Calculated properties

CsRbSnCl6 (space group P312) by r2SCAN+rVV10 -> in-plane (ab) electron effective mass 1.4 m₀, c-axis electron effective mass 1.1 m₀
Sc₈Se₃S₄ (space group C2/m) by DFT (r2SCAN) -> heat of formation -1.8 eV per atom